First-principles data

MgNa2O6Pb2 [C2/m] by DFT-r2SCAN => field gradient Vzz (Na) -0.63 ×10²¹ V/m², field gradient's asymmetry (Na) 0.45, quadrupole coupling size (Na) 1.58 MHz, highest NQR line (Na) 0.815 MHz, field gradient Vzz (Pb) 15.6 ×10²¹ V/m², field gradient's asymmetry (Pb) 0.13
CuP2PdSr2 [P-6m2] by DFT-r2SCAN => field gradient Vzz (Sr) -3.00 ×10²¹ V/m², field gradient's asymmetry (Sr) 0.00, quadrupole coupling size (Sr) 22.1 MHz, highest NQR line (Sr) 3.69 MHz, field gradient Vzz (Cu) 9.99 ×10²¹ V/m², field gradient's asymmetry (Cu) 0.00
C13H9ClF5N [Pc] by r2SCAN+rVV10 => field gradient Vzz (N) -3.20 ×10²¹ V/m², field gradient's asymmetry (N) 0.88, quadrupole coupling size (N) 1.58 MHz, highest NQR line (N) 1.53 MHz, field gradient Vzz (Cl) -3.90 ×10²¹ V/m², field gradient's asymmetry (Cl) 0.61
N2SiTi4 [Cmcm] by DFT-r2SCAN => field gradient Vzz (Si) -0.68 ×10²¹ V/m², field gradient's asymmetry (Si) 0.82, field gradient Vzz (N) -1.26 ×10²¹ V/m², field gradient's asymmetry (N) 0.58, quadrupole coupling size (N) 0.621 MHz, highest NQR line (N) 0.556 MHz
IrPdZnZr [I-4m2] by DFT-r2SCAN => field gradient Vzz (Zr) -1.54 ×10²¹ V/m², field gradient's asymmetry (Zr) 0.00, quadrupole coupling size (Zr) 6.54 MHz, highest NQR line (Zr) 1.96 MHz, field gradient Vzz (Pd) 4.22 ×10²¹ V/m², field gradient's asymmetry (Pd) 0.00
GdNpOP [Pmc2_1] by DFT-r2SCAN => field gradient Vzz (O) 1.58 ×10²¹ V/m², field gradient's asymmetry (O) 0.46, quadrupole coupling size (O) 0.976 MHz, highest NQR line (O) 0.282 MHz
H6IrNaSr [F-43m] by DFT-r2SCAN => field gradient Vzz (Na) 0.00 ×10²¹ V/m², field gradient Vzz (Sr) 0.00 ×10²¹ V/m², field gradient Vzz (Ir) 0.00 ×10²¹ V/m², field gradient Vzz (H) 1.17 ×10²¹ V/m², field gradient's asymmetry (H) 0.17, quadrupole coupling size (H) 0.081 MHz
Sc2Si4V3 [P4_12_12] by DFT-r2SCAN => field gradient Vzz (Sc) -1.23 ×10²¹ V/m², field gradient's asymmetry (Sc) 0.72, quadrupole coupling size (Sc) 6.56 MHz, highest NQR line (Sc) 1.33 MHz
filled beta-Mn-type Mo3NPd2 by DFT-r2SCAN => field gradient Vzz (Mo) 6.02 ×10²¹ V/m², field gradient's asymmetry (Mo) 0.95, quadrupole coupling size (Mo) 3.20 MHz, highest NQR line (Mo) 0.854 MHz, field gradient Vzz (N) 0.34 ×10²¹ V/m², field gradient's asymmetry (N) 0.00
Co2Dy3Ge4 [C2/m] by DFT-r2SCAN => field gradient Vzz (Co) 4.76 ×10²¹ V/m², field gradient's asymmetry (Co) 0.89, quadrupole coupling size (Co) 48.4 MHz, highest NQR line (Co) 9.49 MHz
Cu2Pd4Ti3 [C2/c] by DFT-r2SCAN => field gradient Vzz (Cu) 1.96 ×10²¹ V/m², field gradient's asymmetry (Cu) 0.79, quadrupole coupling size (Cu) 10.4 MHz, highest NQR line (Cu) 5.73 MHz
HfO6Sr4 [R-3c] by DFT-r2SCAN => field gradient Vzz (Hf) -0.61 ×10²¹ V/m², field gradient's asymmetry (Hf) 0.00, quadrupole coupling size (Hf) 49.4 MHz, highest NQR line (Hf) 10.6 MHz, field gradient Vzz (O) 1.12 ×10²¹ V/m², field gradient's asymmetry (O) 0.95
C2RhSr [P4_1] by DFT-r2SCAN => field gradient Vzz (Sr) 1.77 ×10²¹ V/m², field gradient's asymmetry (Sr) 0.55, quadrupole coupling size (Sr) 13.0 MHz, highest NQR line (Sr) 2.12 MHz, field gradient Vzz (Rh) 9.86 ×10²¹ V/m², field gradient's asymmetry (Rh) 0.26
spinel Co2NiS4 by DFT-r2SCAN => field gradient Vzz (Ni) 0.00 ×10²¹ V/m², field gradient Vzz (Co) -3.03 ×10²¹ V/m², field gradient's asymmetry (Co) 0.00, quadrupole coupling size (Co) 30.7 MHz, highest NQR line (Co) 6.59 MHz, field gradient Vzz (S) 0.36 ×10²¹ V/m²
Ba2BeNpSe5 [Cmc2_1] by r2SCAN+rVV10 => field gradient Vzz (Be) -0.37 ×10²¹ V/m², field gradient's asymmetry (Be) 0.29, quadrupole coupling size (Be) 0.471 MHz, highest NQR line (Be) 0.239 MHz
Bi3Se2Te2 [C2/m] by r2SCAN+rVV10 => field gradient Vzz (Te) -14.9 ×10²¹ V/m², field gradient's asymmetry (Te) 0.60, field gradient Vzz (Se) 7.75 ×10²¹ V/m², field gradient's asymmetry (Se) 0.05
Ba4Nd4O15PtZn3 [P6_3mc] by DFT-r2SCAN => field gradient Vzz (Zn) 10.1 ×10²¹ V/m², field gradient's asymmetry (Zn) 0.04, quadrupole coupling size (Zn) 29.9 MHz, highest NQR line (Zn) 8.98 MHz
Cs2CuF12Fe3 [P-1] by r2SCAN+U => field gradient Vzz (Cs) -3.62 ×10²¹ V/m², field gradient's asymmetry (Cs) 0.46, quadrupole coupling size (Cs) 0.300 MHz, highest NQR line (Cs) 0.063 MHz, field gradient Vzz (Cu) -21.8 ×10²¹ V/m², field gradient's asymmetry (Cu) 0.72
La2Pd2SbP [P-6m2] by DFT-r2SCAN => field gradient Vzz (La) 0.15 ×10²¹ V/m², field gradient's asymmetry (La) 0.00, quadrupole coupling size (La) 0.745 MHz, highest NQR line (La) 0.160 MHz, field gradient Vzz (Sb) -4.71 ×10²¹ V/m², field gradient's asymmetry (Sb) 0.00
LaScMnGe2 [I-4m2] by DFT-r2SCAN => field gradient Vzz (La) -2.10 ×10²¹ V/m², field gradient's asymmetry (La) 0.00, quadrupole coupling size (La) 10.5 MHz, highest NQR line (La) 2.24 MHz, field gradient Vzz (Sc) -1.12 ×10²¹ V/m², field gradient's asymmetry (Sc) 0.00
LaO8Rb3Sb2 [P-3m1] by DFT-r2SCAN => field gradient Vzz (La) -3.39 ×10²¹ V/m², field gradient's asymmetry (La) 0.00, quadrupole coupling size (La) 16.9 MHz, highest NQR line (La) 3.62 MHz, field gradient Vzz (Sb) -13.0 ×10²¹ V/m², field gradient's asymmetry (Sb) 0.00
SrCaFeNbO6 [F-43m] by r2SCAN+U => field gradient Vzz (Sr) 0.00 ×10²¹ V/m², field gradient Vzz (Ca) 0.00 ×10²¹ V/m², field gradient Vzz (Fe) 0.00 ×10²¹ V/m², field gradient Vzz (Nb) -0.114 ×10²¹ V/m², field gradient's asymmetry (Nb) 0.00, quadrupole coupling size (Nb) 0.881 MHz
Cu2LaO2S2Y [P4mm] by DFT-r2SCAN => field gradient Vzz (La) 2.90 ×10²¹ V/m², field gradient's asymmetry (La) 0.00, quadrupole coupling size (La) 14.4 MHz, highest NQR line (La) 3.09 MHz, field gradient Vzz (Y) 8.61 ×10²¹ V/m², field gradient's asymmetry (Y) 0.00
CaPdSiZn2 [Imm2] by DFT-r2SCAN => field gradient Vzz (Ca) -0.39 ×10²¹ V/m², field gradient's asymmetry (Ca) 0.30, quadrupole coupling size (Ca) 0.385 MHz, highest NQR line (Ca) 0.082 MHz, field gradient Vzz (Pd) -1.87 ×10²¹ V/m², field gradient's asymmetry (Pd) 0.84